antifluorite Li2Te [#225], hole transport by HSE06 with spin–orbit coupling → thermoelectric power at 900 K and a carrier density of 1e+18 cm⁻³ 667 uV/K, thermoelectric power at 900 K and a carrier density of 1e+19 cm⁻³ 469 uV/K, thermoelectric power at 900 K and a carrier density of 1e+20 cm⁻³ 276 uV/K, thermoelectric power at 900 K and a carrier density of 1e+21 cm⁻³ 118 uV/K
Cu2HgSiSeS3 [#8] by HSE06 → calculated band gap E_g 1.39 eV
PbSi4C5 [#44] by PBEsol → bulk modulus B 193 GPa
(100)-oriented SrS3 surface [#41], film thickness 16.9 Å by MS-B86bl → surface formation energy 0.20 J/m²
SrSnO3/PbHfO3, strained to SrSnO3 (001) by a dielectric-dependent hybrid with spin–orbit coupling (remark: this method failed a lab check: barrier for electrons) → E_c(second layer) - E_c(first layer) 0.614 eV
ReCoBe [Imma], (010) surface by r2SCAN → surface formation energy 3.05 J/m²
ThOTe [#129], T/K = 300 by r2SCAN+rVV10 → a-axis κ_ph within one 100 nm crystallite 5.0 W m⁻¹ K⁻¹, lattice thermal conductivity along the b axis within a single 100 nm grain 5.0 W m⁻¹ K⁻¹, single-grain lattice thermal conductivity κ_l (c axis, 100 nm grain) 1.8 W m⁻¹ K⁻¹
Mn2CoNi2PtAl2 [#115] by r2SCAN → formation enthalpy -0.60 eV atom⁻¹
Ru3Sb [#194] by r2SCAN → formation enthalpy 0.24 eV atom⁻¹
β-Mn-type Pd3Ag2S by r2SCAN → cell volume per atom 16.1 A^3/atom
YAuS2 [R-3m] by r2SCAN → net magnetic moment μ 0.00 μB per atom
a-SiO2/largely crystalline HfO2 stack with a dipole layer of 50% Nb/50% Zr oxide, 10.9×10¹⁴ cations cm⁻² by r2SCAN with HSE06's opening (remark: a learned potential made the glass; this method failed its lab check) → calculated band gap of the slab 4.269 eV
BaRuZnGa2 [#123] by r2SCAN → N(E_F) 0.26 per eV per atom
K4Ti5(CN2)10 [#12], double counting: fixed, bands: r2scan, kelvin: 600 by r2SCAN+DMFT at 600 K with a fixed double counting → magnetic-ion contribution to the states at the poorer edge of the DMFT gap (0 if there is no gap or a wide band sets it) 0.00 %
Nb2PtSe4S2 [#12] by r2SCAN+rVV10 → modulus of rigidity (G) 23.9 GPa, E 60.8 GPa, Poisson ratio (ν) 0.27, ρ 6.63 g/cc, bulk modulus (K) 35.2 GPa, elastic anisotropy index Aᵁ 3.6
Li4Zn3S5 [#115], substitutional P on the S site (P(S)) by r2SCAN → room-temperature spectral width of the acceptor emission 0.30 eV